r2SCAN+rVV10 gives Cs₄CuCl₅ (Amm2) a M_tot per f.u. of 0.00 μ_B.